DFT results

| formula | space group | system | functional | remark | highest phonon energy ħω_max [meV] |
|---|---|---|---|---|---|
| NiAs-type NiBi | - | - | DFT-r2SCAN | - | 26 |
| LaPdPb | P-62m | - | PBEsol+SOC | - | 20 |
| β-Si₃N₄ | - | holes | PBEsol on HSE06 bands | The power factor isn't converged with the carriers' mesh of wavevectors | 143 |